V2WSi6 (vanadium tungsten silicide) (C222), neutral antisite vanadium on the silicon sublattice (10-fold site), 36-atom cell
functional: HSE03
electronic DOS in a window of about ±0.4 eV centered on the Fermi energy: 0.331 states/eV per atom

ZrTi2SnS8 (zirconium titanium tin sulfide) (P2/m), +1.5% biaxial strain in the (001) plane
functional: DFT-LDA
electronic DOS in a window of about ±0.4 eV centered on the Fermi energy: 0.190 states/eV per atom

B2 YAl
functional: r2SCAN-L
electronic DOS in a window of about ±0.4 eV centered on the Fermi energy: 0.418 states/eV per atom

SiSe2 (Pa-3)
functional: HSE06+D3(BJ)
electronic DOS in a window of about ±0.4 eV centered on the Fermi energy: 0.245 states/eV per atom

Ta3Mo2 (R-3m), neutral Mo vacancy, 35-atom cell
functional: r2SCAN+D3(BJ)
electronic DOS in a window of about ±0.4 eV centered on the Fermi energy: 0.715 states/eV per atom

Ba-Sr-La-Zn compound Ba5SrLa2Zn8 (I4/mmm)
functional: r2SCAN meta-GGA
remark: doubtful
electronic DOS in a window of about ±0.4 eV centered on the Fermi energy: 0.806 states/eV per atom

Zr4Ir4Si3Ge (Pm), -4.5% uniaxial strain along [100], other dimensions held
functional: r2SCAN meta-GGA
electronic DOS in a window of about ±0.4 eV centered on the Fermi energy: 0.507 states/eV per atom
E(ε) − E(0): 37.63 meV atom⁻¹
σ_uniaxial (tensile > 0): -17.21 GPa

Sr-Au-Al compound SrAuAl (Pnma), on the lattice of CaAuAl
functional: rMS-RPBEl
electronic DOS in a window of about ±0.4 eV centered on the Fermi energy: 0.412 states/eV per atom